Compound, Symmetry, Theory, r2SCAN band gap without spin-orbit coupling [eV]
orthorhombic C7H7IO, Pca21, r2SCAN, 3.63
triclinic C11H20N2O4, P-1, r2SCAN, 4.93
orthorhombic C8H3F2NO, P212121, r2SCAN, 2.56
KGaI2, Cm, r2SCAN, 2.21